monoclinic Sn₇S₂Se₂Te₃ in C2/m, No. 12 | DFT (PBEsol) | volume of the conventional unit cell (28 atoms) 769.6 Å³ | volume per atom 27.49 Å³
orthorhombic HfZr₅C₂P₂ in Amm2, No. 38 | DFT (PBEsol) | volume of the conventional unit cell 321.5 Å³ | number of atoms in the cell 20 | volume per atom 16.07 Å³
cubic palladium monogermanide in P2₁3, No. 198 | MACE-MPA-0 (machine-learned potential) | volume of the conventional unit cell 128.1 Å³ | number of atoms in the cell 8
orthorhombic KCO₂H in Cmcm, No. 63 | DFT (PBEsol) | volume of the conventional unit cell 274.6 Å³ | number of atoms in the cell 20